First-principles data

With r²SCAN, we obtain for MgMoO4·H2O (P-1) a high-frequency dielectric constant ε∞ of 2.84, an ε0 − ε∞ of 3.51, an index of refraction of 1.69, a refractive index anisotropy (Δn) of 0.045, a below-bandgap Fresnel reflectance of 0.065 and an electronic polarizability of 9.62 Å³ per formula unit.

Calculations on Ca2Al2O5(010) covered by Cr3C2(001) with r2SCAN+rVV10 (remark: this method failed a lab check: work of separation) yield a separation work of 2.11 J m-2.

With r²SCAN, we obtain for orthorhombic CaAuGaAl (Amm2) an Al quadrupolar coupling magnitude of 5.36 MHz and a highest nuclear quadrupole resonance frequency of aluminum of 1.45 MHz.

Calculations on tetragonal Ti2VWN2 (P4mm) with PET-MAD-S 1.6 (machine-learned potential) yield a lowest ω_opt(Γ) (< 0 if imaginary) of 95.36 cm-1.

Calculations on trigonal ordered Ba0.25Ca0.75Al2 (P3m1) with r²SCAN yield a CIE 1976 lightness of 80, an a* of 1, a CIELAB b* of -2 and a CIELAB chroma of 2.

Calculations on Y2RhIr3 (R-3m) with r²SCAN yield an unscreened free-carrier plasma energy ħω_p of 2.82 eV, a lowest bulk plasmon energy of 14.31 eV, a plasmonic FOM (−Re ε/Im ε) at 633 nm of 0.26, a fraction of incident sunlight absorbed by an opaque specimen of 34 %, a luminous transmittance of a 10 nm thick film of 14 % and a spectral width of the indefinite-permittivity range of 0.00 eV.

With r²SCAN, we obtain for Hf3Se4 (Cmmm) a shear elastic modulus of 42 GPa and a Young's modulus of 110 GPa.

Calculations on KTaV2O8 (Pnma) with HSE06 yield a computed min. direct gap of 4.32 eV, a bandgap calculated with spin–orbit coupling (SOC) of 4.25 eV and a computed min. direct gap (incl. SOC) of 4.31 eV.

With r2SCAN+rVV10, we obtain for trigonal Mo3SSe3Te2 (P3m1) a lowest ω_opt(Γ) (< 0 if imaginary) of 12.74 cm-1.

Calculations on rhombohedral LuZnPO (R-3m) (under uniaxial strain of -1.6% in the [1-100] direction) with GGA-PBEsol (remark: without LO-TO splitting) yield a top zone-centre optical mode of 478 cm-1.

Calculations on Ca2InGaN2 (P4mm) (at 3 GPa) with r²SCAN yield a unit-cell parameter a of 3.564 Å, a unit cell dimension c of 7.770 Å, a calculated density of 4.924 g/cm³, a mean NN distance of 2.087 Å, a minimum distance from Ca to its nearest neighbors of 2.346 Å and a distance from Ca to its farthest first-shell neighbor of 2.527 Å.

With HSE06+D3, we obtain for monoclinic ScClI2 (C2/m) a cell volume per atom of 37.3 Å³/atom.

With r²SCAN, we obtain for trigonal MgTaNbO6 (P-31c) a minimum niobium–oxygen bond distance d_min of 1.99 Å, a minimum tantalum–oxygen bond distance d_min of 1.99 Å and a minimum magnesium–oxygen bond distance d_min of 2.18 Å.

With r²SCAN, we obtain for tetragonal SrPd2SnSb (P4/nmm) a principal EFG component Vzz at the Sr site of 1.37 ×10²¹ V/m², a Sr quadrupolar asymmetry parameter ηQ of 0.00, a Sr quadrupolar coupling magnitude of 10.1 MHz, a highest nuclear quadrupole resonance frequency of strontium of 1.69 MHz, a principal EFG component Vzz at the Sn site of -12.1 ×10²¹ V/m² and a Sn quadrupolar asymmetry parameter ηQ of 0.00.

Calculations on Y2NiAl8 (P4/mmm) with r²SCAN yield a shear elastic modulus of 72.4 GPa, a Young's modulus of 172 GPa, a transverse contraction ratio of 0.19, a calculated density of 3.82 g/cm³, a bulk modulus −V(∂P/∂V) of 91.0 GPa and a universal anisotropy index A^U of 0.05.

Calculations on an Al-on-Ca antisite defect in tetragonal CaAl2Te4 (P4/nbm) with r2SCAN+rVV10 with HSE06 band edges yield a no-phonon line energy for hole trapping by the defect in charge state -1 of 1.00 eV, a relaxation energy for hole capture in charge state -1 of 0.44 eV, a mean energy of the phonons coupled to hole capture by a centre of charge -1 of 10 meV, a HR factor S, lower limit (h⁺ capture, charge state -1) of 43.1, a classical barrier for nonradiative hole capture in charge state -1 of 0.18 eV and a photoluminescence peak energy for radiative recombination of a valence-band hole with the defect in charge state -1 of 0.56 eV.

Calculations on monoclinic Mg4Ag2In5 (P2/m) with r²SCAN yield an ε2^inter(0.5 eV) of 148, an ε2^inter(0.75 eV) of 104, an ε2^inter(1 eV) of 81, an ε2^inter(1.25 eV) of 52, an ε2^inter(1.5 eV) of 33 and an ε2^inter(2 eV) of 16.

With r²SCAN, we obtain for cubic RuIn4 (Im-3m) a density of states at the Fermi level of 0.58 per eV per atom.

With PET-OMAD-S (machine-learned potential), we obtain for Tl3VSe4 (I-43m) a cell volume per atom of 28.1 Å³/atom.

Calculations on melt-quenched amorphous 68.2HfO2·9.1Al2O3·18.2ZrO2·4.5Ta2O5 with r2SCAN+rVV10 (remark: a learned potential made the glass) yield a harmonic specific heat at 500 K of 0.380 J/g·K and a harmonic specific heat at 600 K of 0.393 J/g·K.

Calculations on tetragonal NbMnAl2 (P4/mmm) with r²SCAN yield a free-carrier plasma frequency of 4.78 eV, a Fermi velocity vF (rms) of 5.46 ×10⁵ m/s, an interconnect figure of merit ρλ of 12.7 ×10⁻¹⁶ Ω m², a min. plasma freq. of 4.07 eV, a ħω_p (max) of 5.10 eV and a ρ0λ along the best axis of 11.3 ×10⁻¹⁶ Ω m².

With r2SCAN+rVV10 shifted to the HSE06 gap, we obtain for monoclinic Rb2AcNpSe4 (P2/m) a n(589 nm, E ⊥ ab) of 2.18, a RI at 589 nm (along a) of 2.47 and a refractive index along the b axis at 589 nm of 2.68.

Calculations on orthorhombic Ti3Ru (Immm) with GGA-PBEsol yield a bulk modulus of 158 GPa.

With r2SCAN+rVV10, we obtain for triclinic C15H9F5N2O2 (P-1) a formation energy from the elements of -0.44 eV per atom.